Calculated properties

At the DFT (r2SCAN) level, CrFe7Al4 (space group P-3m1) shows a convex hull distance ΔE_hull of 87 meV/atom, a cohesive energy (E_coh) of 4.34 eV/atom, a DOS at the Fermi level of 0.50 per eV per atom, an unrenormalized Sommerfeld coefficient γ0 of 14.0 mJ/(mol K²) and a mass density of 6.21 g/cm³.
At the PBEsol+DMFT level, trigonal MoSn2Se2Te4 (space group P3m1, No. 156) shows a Sommerfeld coefficient of 8.874 mJ/(mol K²).